First-principles data

With r2SCAN+U, we obtain for Ca3LaTi4O12 [Pm] a product of resistivity and electron mean free path along the least favourable axis of 53.1 ×10⁻¹⁶ Ω m² and a transport spin polarization of 100 %. Calculations on W2Ru5Ir [I4/mmm] with r²SCAN yield a product of resistivity and electron mean free path along the least favourable axis of 7.08 ×10⁻¹⁶ Ω m². Calculations on Sr3Ni2Rh7 [R-3m] with r²SCAN yield a product of resistivity and electron mean free path along the least favourable axis of 47.4 ×10⁻¹⁶ Ω m². Calculations on HoMn6Ge6 [P6/mmm] with r²SCAN yield a product of resistivity and electron mean free path along the least favourable axis of 92.7 ×10⁻¹⁶ Ω m². Calculations on Mo2Rh3Ir3 [Pm] with r²SCAN yield a product of resistivity and electron mean free path along the least favourable axis of 10.5 ×10⁻¹⁶ Ω m². With r²SCAN, we obtain for SrRuGe3 [I4mm] a product of resistivity and electron mean free path along the least favourable axis of 18.8 ×10⁻¹⁶ Ω m². With r²SCAN, we obtain for Y2CoCuGe4 [Amm2] a product of resistivity and electron mean free path along the least favourable axis of 32.0 ×10⁻¹⁶ Ω m². With r²SCAN, we obtain for TiIr5Al4 [P4/mmm] a product of resistivity and electron mean free path along the least favourable axis of 20.7 ×10⁻¹⁶ Ω m². With r²SCAN, we obtain for Ca2AgSn2 [C2/m] a product of resistivity and electron mean free path along the least favourable axis of 43.8 ×10⁻¹⁶ Ω m². With r²SCAN, we obtain for NbCrGe [Pnma] a product of resistivity and electron mean free path along the least favourable axis of 62.4 ×10⁻¹⁶ Ω m². With r²SCAN, we obtain for Y2AgIn8 [P4/mmm] a product of resistivity and electron mean free path along the least favourable axis of 23.5 ×10⁻¹⁶ Ω m². Calculations on YbCoGa5 [P4/mmm] with r²SCAN yield a product of resistivity and electron mean free path along the least favourable axis of 24.1 ×10⁻¹⁶ Ω m². With r²SCAN, we obtain for CaAu2 [Imma] a product of resistivity and electron mean free path along the least favourable axis of 22.8 ×10⁻¹⁶ Ω m². With r²SCAN, we obtain for NiPtCuGa [Pmmm] a product of resistivity and electron mean free path along the least favourable axis of 22.4 ×10⁻¹⁶ Ω m². Calculations on Y2Sc3Si4 [Pnma] with r²SCAN yield a product of resistivity and electron mean free path along the least favourable axis of 49.1 ×10⁻¹⁶ Ω m². Calculations on YNiRh2 [R-3m] with r²SCAN yield a product of resistivity and electron mean free path along the least favourable axis of 18.5 ×10⁻¹⁶ Ω m².